Simulation summary

r2SCAN+rVV10 run on Cs3Ag2I7 (I4/mmm) finished: average partial charge on cesium by Bader partitioning = 0.83 e, average partial charge on silver by Bader partitioning = 0.42 e, average partial charge on iodine by Bader partitioning = -0.48 e
r2SCAN+rVV10 run on Na₃Pu₂SbTe₆ (C2/m) finished: average partial charge on sodium by Bader partitioning = 0.85 e, average partial charge on plutonium by Bader partitioning = 1.60 e, average partial charge on antimony by Bader partitioning = 0.75 e, average partial charge on tellurium by Bader partitioning = -1.08 e
r²SCAN run on Nb₂V₄Co₃C₃ (C2/c) finished: average partial charge on niobium by Bader partitioning = 1.34 e, average partial charge on vanadium by Bader partitioning = 1.21 e, average partial charge on cobalt by Bader partitioning = -0.75 e, average partial charge on carbon by Bader partitioning = -1.75 e
r2SCAN+rVV10 run on C₃H₇N₄Cl (C2/c) finished: average partial charge on carbon by Bader partitioning = 0.60 e, average partial charge on hydrogen by Bader partitioning = 0.34 e, average partial charge on nitrogen by Bader partitioning = -0.85 e, average partial charge on chlorine by Bader partitioning = -0.77 e